Simulation summary

* CsAlTe3 (P21/c), Ba substituting for Cs, 1 in 8: DFT-HSE06 average of the 9 shortest interatomic distances from the doping site 3.761 Å, ΔV_atom/V_atom 1.281 %